Ca5Ag2Sn (I4/mcm, tetragonal) by r²SCAN => Ca 3d contribution to N(E_F) in states per eV per Ca atom 0.35, Ag 4d contribution to N(E_F) in states per eV per Ag atom 0.019, Sn 5s contribution to N(E_F) in states per eV per Sn atom 0.020, Sn 5p contribution to N(E_F) in states per eV per Sn atom 0.51
Y3Ag2Ga (P4/mmm) by r²SCAN => Y 4d contribution to N(E_F) in states per eV per Y atom 0.74, Ag 4d contribution to N(E_F) in states per eV per Ag atom 0.052, Ga 4s contribution to N(E_F) in states per eV per Ga atom 0.027, Ga 4p contribution to N(E_F) in states per eV per Ga atom 0.29